{"formula": "sursassite (Mn2Al3Si3O11(OH)3)", "xc": "HSE06+D3", "remark": "D3 may have made this false", "cell volume V (50 atoms) [Å³]": 444.0}
{"formula": "PtAg2H2", "sg": "C2/m", "xc": "DFT-PBEsol", "cell volume V [Å³]": 113.8, "number of atoms in the cell": 10, "volume per atom [Å³]": 11.38}
{"formula": "niningerite (MgS)", "xc": "r²SCAN+D4", "volume of the unit cell [Å³]": 138.5, "number of formula units Z": 4, "volume per atom [Å³]": 17.31}
{"formula": "Mg3In2S6", "sg": "C2/m", "xc": "DFT (r2SCAN)", "cell volume V (22 atoms) [Å³]": 444.6}